Computed values

According to DFT-LDA, SiGe (space group P3m1) has a volume of the conventional unit cell of 168.6 Å³ and a number of atoms in the cell of 8.
At the r²SCAN level, NiFe3P2 (space group Pmc21) shows a unit-cell volume (12 atoms) of 131.3 Å³.
According to GGA-PBE, CdZnS2 (space group P-4m2) has a volume of the conventional unit cell of 91.92 Å³ and a number of formula units Z of 1.
According to r²SCAN, OsMo6W2C9 (space group P-62m) has a unit-cell volume (Z = 1) of 185.2 Å³.
At the GGA-PBE level, ScMgIn4 (space group P4/mmm) shows a unit cell volume (Z = 2) of 280.4 Å³.
According to PET-OMat-S (machine-learned potential), SrRh2Ga2 (space group Fddd) has a volume of the unit cell (40 atoms) of 839.8 Å³ and a volume per atom of 21.00 Å³.
At the PET-MAD-S 1.6 (machine-learned potential) level, GaAl2BAs4 (space group P-42m) shows a unit cell volume of 162.6 Å³ and a number of atoms in the cell of 8.
At the LDA+SOC level, RuTaSb (space group F-43m) shows a cell volume of 225.0 Å³, a number of formula units Z of 4 and a volume per atom of 18.75 Å³.
At the r²SCAN level, MoTaO4 (space group I41md) shows a cell volume (24 atoms) of 273.7 Å³.
At the GGA-PBEsol level, GaIn2As2Sb (space group Imm2) shows a unit cell volume of 339.3 Å³, a number of atoms in the cell of 12 and a volume per atom of 28.28 Å³.
According to r²SCAN, Ga3Au2PtMg3 (space group P-62m) has a volume of the conventional unit cell (Z = 1) of 156.6 Å³.
According to r²SCAN, Co2BiO6 (space group P-31m) has a unit cell volume (Z = 1) of 94.50 Å³.
According to PET-OMAD-S+D3(BJ) (machine-learned potential), antifluorite Li2Te (space group Fm-3m) has a conventional cell volume (12 atoms) of 249.5 Å³.
At the optB88-vdW level, BaC2 (space group C2/c) shows a conventional cell volume of 276.1 Å³ and a number of formula units Z of 4.
According to r²SCAN, Sr6Na20P3 (space group P-3) has a unit-cell volume of 2327 Å³ and a number of atoms in the cell of 58.
According to rMS-RPBEl, TiAg2Cs2Se4 (space group C222) has a conventional cell volume of 596.5 Å³ and a number of formula units Z of 2.